Calculated properties

When CaSrO$_2$ (space group No. 123) is calculated with r2SCAN meta-GGA, the conventional cell volume is 62.32 Å³ and the number of formula units Z is 1.

We ran r2SCAN+rVV10 on BaTlBr$_3$ (space group No. 148) and found that its conventional cell volume (hexagonal axes) is 1212 Å³, its number of atoms in the cell is 30 and its volume per atom is 40.39 Å³.

When cubic potassium metatantalate is calculated with r2SCAN+SOC, the conventional cell volume is 63.47 Å³, the number of formula units Z is 1 and the volume per atom is 12.69 Å³.

When TaAsO$_5$ (space group No. 15) is calculated with DFT (PBE), the conventional cell volume is 396.6 Å³ and the number of formula units Z is 4.

We ran r2SCAN+rVV10 on CmAs (space group No. 225) and found that its conventional cell volume (8 atoms) is 206.2 Å³.

When ZnCdMg$_2$O$_4$ (space group No. 156) is calculated with PBE+U, the conventional cell volume is 106.8 Å³ and the number of atoms in the cell is 8.

We ran r2SCAN meta-GGA on wurtzite zinc monoselenide (space group No. 186) and found that its conventional cell volume is 90.97 Å³, its number of atoms in the cell is 4 and its volume per atom is 22.74 Å³.

We ran HSE06 hybrid DFT on SnAl$_2$Ni$_3$ (space group No. 164) and found that its conventional cell volume (Z = 1) is 77.67 Å³.

When V$_3$HfC$_4$ (space group No. 25) is calculated with vdW-DF-C09, the conventional cell volume (8 atoms) is 97.67 Å³ and the volume per atom is 12.21 Å³.

We ran HSEsol on Pt16BiSb (space group C2/m) and found that its conventional cell volume is 556.9 Å³, its number of formula units Z is 2 and its volume per atom is 15.47 Å³.

We ran r2SCAN meta-GGA on orthorhombic TbCuZn2 (space group Cmcm) and found that its conventional cell volume (Z = 4) is 276.0 Å³ and its volume per atom is 17.25 Å³.

When MoTlBr$_2$Cl$_4$ (space group No. 5) is calculated with r2SCAN+U+rVV10, the conventional cell volume (16 atoms) is 445.4 Å³.

We ran r2SCAN+rVV10 on MgK$_2$Cl$_4$ (space group No. 139) and found that its conventional cell volume is 371.6 Å³ and its number of formula units Z is 2.

We ran DFT (PBE) on Cu$_2$AgPd (space group No. 123) and found that its conventional cell volume (Z = 1) is 56.96 Å³.

When GeTi$_3$O$_8$ (space group No. 47) is calculated with PW91, the conventional cell volume is 126.1 Å³ and the number of formula units Z is 1.

When SnSi$_5$Ge$_6$ (space group No. 156) is calculated with PET-MAD-S 1.6 (machine-learned potential), the conventional cell volume (12 atoms) is 270.4 Å³.

We ran vdW-DF3-opt1 on Mo2Pd2GeSi (space group Pmc21) and found that its conventional cell volume (12 atoms) is 174.8 Å³.

When Mo$_2$SSe$_2$Te (space group No. 156) is calculated with rev-vdW-DF2, the conventional cell volume is 129.0 Å³ and the number of formula units Z is 1.

When PbSnCa$_4$O$_8$ (space group No. 10) is calculated with MACE-MPA-0 (machine-learned potential), the conventional cell volume is 195.0 Å³, the number of formula units Z is 1 and the volume per atom is 13.93 Å³.

We ran r2SCAN+rVV10 on Nb$_2$BaTe$_4$ (space group No. 25) and found that its conventional cell volume (7 atoms) is 215.7 Å³.

When copper zinc tin selenide (space group No. 42) is calculated with DFT (PBE), the conventional cell volume is 767.5 Å³, the number of atoms in the cell is 32 and the volume per atom is 23.98 Å³.

We ran r2SCAN meta-GGA on Ga$_2$Zn$_3$IrNi$_6$C (space group No. 47) and found that its conventional cell volume (Z = 1) is 151.2 Å³ and its volume per atom is 11.63 Å³.

When potassium hexaiodotellurate(IV) (space group No. 148) is calculated with optB88-vdW, the conventional cell volume (hexagonal axes) is 1174 Å³ and the number of atoms in the cell is 27.

We ran r2SCAN+rVV10 on SbC$_2$H$_5$Cl$_2$ (space group No. 2) and found that its conventional cell volume is 278.0 Å³ and its number of formula units Z is 2.